Al3InP2As2 (space group Pm) | PBE | volume of the conventional unit cell 187.7 Å³ | number of formula units Z 1
zinc chromate (ZnCrO4) (space group Cmcm) | r2SCAN | volume of the conventional unit cell (Z = 4) 286.1 Å³